Calculated properties

formula; space group; system; functional; remark; result
Ba2CaGa2P4; C2/m; CB electrons; HSE06 + SOC; -; maximum power factor per unit relaxation time (PF/τ) for Seebeck magnitudes ≥ 100 μV/K at 300 K 8.0 ×10¹⁰ W/(m K² s)
orthorhombic Cd2SnO4; -; positive charge carriers (holes); HSE06 + SOC; -; "peak τ-scaled power factor σS²/τ at 300 K 22 ×10¹⁰ W/(m K² s); peak τ-scaled power factor σS²/τ at 600 K 37 ×10¹⁰ W/(m K² s); peak τ-scaled power factor σS²/τ at 900 K 42 ×10¹⁰ W/(m K² s)"
CuCoPtS4; Imma; positive charge carriers (holes); HSE06 + SOC; -; "peak τ-scaled power factor σS²/τ at 300 K 13 ×10¹⁰ W/(m K² s); peak τ-scaled power factor σS²/τ at 600 K 39 ×10¹⁰ W/(m K² s); peak τ-scaled power factor σS²/τ at 900 K 62 ×10¹⁰ W/(m K² s)"
LiAlSi; F-43m; CB electrons; HSE06 + SOC; -; maximum power factor per unit relaxation time (PF/τ) for Seebeck magnitudes ≥ 100 μV/K at 900 K 40 ×10¹⁰ W/(m K² s)
MgB4; Pnma; positive charge carriers (holes); HSE06 + SOC; -; "peak τ-scaled power factor σS²/τ at 300 K 3.0 ×10¹⁰ W/(m K² s); peak τ-scaled power factor σS²/τ at 600 K 7.9 ×10¹⁰ W/(m K² s); peak τ-scaled power factor σS²/τ at 900 K 14 ×10¹⁰ W/(m K² s)"
HfCu2P2; P-3m1; CB electrons; r²SCAN + SOC; The undoped crystal's own electrons and holes change the coefficient by 10 μV/K or more up to 10²¹ per cm³ at 300 K, up to 10²¹ at 600 K and up to 10²¹ at 900 K, and the second set's often at heavier doping and lower temperature too. Those values hang on the overlap, and on giving electrons and holes the same relaxation time. r2SCAN can close a real gap; "peak τ-scaled power factor σS²/τ at 300 K 0.37 ×10¹⁰ W/(m K² s); peak τ-scaled power factor σS²/τ at 600 K 1.5 ×10¹⁰ W/(m K² s); peak τ-scaled power factor σS²/τ at 900 K 3.4 ×10¹⁰ W/(m K² s)"
LiBeP; P4/nmm; CB electrons; HSE06 + SOC; -; "peak τ-scaled power factor σS²/τ at 300 K 21 ×10¹⁰ W/(m K² s); peak τ-scaled power factor σS²/τ at 600 K 56 ×10¹⁰ W/(m K² s); peak τ-scaled power factor σS²/τ at 900 K 93 ×10¹⁰ W/(m K² s)"
zircon (ZrSiO4); -; positive charge carriers (holes); r²SCAN + SOC; -; maximum power factor per unit relaxation time (PF/τ) for Seebeck magnitudes ≥ 100 μV/K at 300 K 9.6 ×10¹⁰ W/(m K² s)
antiperovskite Dy3AlC; -; CB electrons; r²SCAN + SOC; The undoped crystal's own electrons and holes change the coefficient by 10 μV/K or more up to 10²⁰ per cm³ at 300 K, up to 10²⁰ at 600 K and up to 10²¹ at 900 K, and the second set's often at heavier doping and lower temperature too. Those values hang on the overlap, and on giving electrons and holes the same relaxation time. r2SCAN can close a real gap. In the DFT code and without spin-orbit coupling, HSE06 gives these bands no gap; "peak τ-scaled power factor σS²/τ at 300 K 9.2 ×10¹⁰ W/(m K² s); peak τ-scaled power factor σS²/τ at 600 K 20 ×10¹⁰ W/(m K² s); peak τ-scaled power factor σS²/τ at 900 K 29 ×10¹⁰ W/(m K² s)"
orthorhombic FeS2; -; CB electrons; r²SCAN + SOC; The undoped crystal's own electrons and holes change the coefficient by 10 μV/K or more up to 10¹⁸ per cm³ at 900 K, and the second set's often at heavier doping and lower temperature too. Those values hang on the gap, and on giving electrons and holes the same relaxation time. r2SCAN usually makes a gap too narrow. HSE06 gives these bands a gap of 2.23 eV; "peak τ-scaled power factor σS²/τ at 300 K 55 ×10¹⁰ W/(m K² s); peak τ-scaled power factor σS²/τ at 600 K 110 ×10¹⁰ W/(m K² s); peak τ-scaled power factor σS²/τ at 900 K 140 ×10¹⁰ W/(m K² s)"
HgCd2S3; Cc; holes; HSE06 + SOC; -; "peak τ-scaled power factor σS²/τ at 300 K 15 ×10¹⁰ W/(m K² s); peak τ-scaled power factor σS²/τ at 600 K 41 ×10¹⁰ W/(m K² s); peak τ-scaled power factor σS²/τ at 900 K 67 ×10¹⁰ W/(m K² s)"
RbTlO2; R-3m; positive charge carriers (holes); r²SCAN + SOC; The undoped crystal's own electrons and holes change the coefficient by 10 μV/K or more up to 10¹⁸ per cm³ at 900 K, and the second set's often at heavier doping and lower temperature too. Those values hang on the gap, and on giving electrons and holes the same relaxation time. r2SCAN usually makes a gap too narrow. HSE06 gives these bands a gap of 2.02 eV; "peak τ-scaled power factor σS²/τ at 300 K 42 ×10¹⁰ W/(m K² s); peak τ-scaled power factor σS²/τ at 600 K 62 ×10¹⁰ W/(m K² s); peak τ-scaled power factor σS²/τ at 900 K 66 ×10¹⁰ W/(m K² s)"